Calculated properties

Crystal  Space group  Theory  Result
UCaNa2Se4  P2/m  r2SCAN+rVV10  magnetic moment per atom 0.00 μB per atom
IrNiCr2  P4/mmm  r2SCAN  ε″ (interband, 0.5 eV) 60; ε″ (interband, 0.75 eV) 42; ε″ (interband, 1 eV) 38; ε″ (interband, 1.25 eV) 38; ε″ (interband, 1.5 eV) 36; ε″ (interband, 2 eV) 34
Sr2GeSi  P21/m  r2SCAN  DOS at the Fermi level 0.28 per eV per atom
ReV8Ge(100) surface  P2/m  PBEsol  work function Φ 3.91 eV